Calculated properties

compound & symmetry & method & remark & result \\
\hline
Pt$_5$InAs & P4/mmm, No. 123 & HSE06 + spin-orbit coupling & - & intrinsic S at 300 K -2 uV/K; intrinsic S at 600 K -4 uV/K; intrinsic S at 900 K -6 uV/K \\
α-hafnium oxide phosphate & - & DFT (r2SCAN) & without LO-TO splitting & highest Γ-point phonon frequency 1154 cm-1 \\
VMoCr2 & Fm-3m & DFT (r2SCAN) & - & V 3d partial density of states at the Fermi level per eV per V atom 0.36; Mo 4d partial density of states at the Fermi level per eV per Mo atom 0.30; Cr 3d partial density of states at the Fermi level per eV per Cr atom 0.35 \\
Rh$_4$SnV$_3$O$_{16}$ & Pmm2, No. 25 & DFT (r2SCAN) & - & mass density 6.24 g/cm³; decomposition energy (negative if stable) 49 meV per atom; cohesive energy (E$_{coh}$) 5.22 eV atom⁻¹; density of states at the Fermi level 0.03 per eV per atom \\